DFT results

## ErVB3 in P2_1/m
PBE results
remark: 4f moments left out
net spin moment: 0.00 μB per atom

## PbSb2S4 in R-3m
HSE06 results
calculated direct band gap: 0.96 eV
experimental value: PbSb2S4 (zinkenite, F5_6 orthorhombic, Pnma): band gap 1.13 eV (300 K, photoconductivity spectra)

## PbO in P-1
r2SCAN+rVV10 results
density: 8.70 g/cm^3
E_coh per atom: 4.14 eV per atom
experimental value: PbO (litharge (tetragonal), P4/nmm): density 9.35 g/cm³; PbO (red, P4/nmm): cohesive energy 3.4214 eV per atom (0 K)

## NaHP2O6 in P-1
PBE results
net spin moment: 0.00 μB per atom

## TlSnF3 in Cmcm
r2SCAN+rVV10 results
calculated bandgap energy: 1.99 eV

## KMgCr2F9 in P3m1
r2SCAN+U results
density: 3.21 g/cm^3

## ZnGeN2 in R-3m, -2.4% biaxial strain in the (0001) plane
PBEsol results
cell parameter a: 2.883 Å
lattice constant c: 15.22 Å
density: 7.548 g/cm^3
mean NN distance: 2.050 Å
shortest Ge–neighbor distance in the first coordination shell: 2.003 Å
maximum first-shell bond length around germanium: 2.003 Å

## W7Ta in P-4m2
PBEsol results
resistivity ρ at 300 K: 17.7 uOhm cm

## Cr2RhVS6 in R-3
r2SCAN+rVV10 results
density: 4.39 g/cm^3
E_coh per atom: 4.66 eV per atom

## HBO2 in P2_1
r2SCAN+rVV10 results
ΔE_f: -2.01 eV per atom
experimental value: HBO2 (phase not stated): formation enthalpy -789 kJ/mol (298 K)

## Li8BaAl in R-3m
r²SCAN results
net spin moment: 0.00 μB per atom

## C incorporated into Al6Ga30N36
HSE06 with charge correction, and PBE+U band edges corrected to HSE06 results
level position in the gap, E_t − E_VBM: 1.080 eV
photoluminescence (PL) transition energy: 2.10 eV